First-principles data

| compound | symmetry | functional | calculated band gap E$_{g}$ [eV] |
|---|---|---|---|
| ZnPaCl$_{6}$ | C2/m | HSE06 | 3.01 |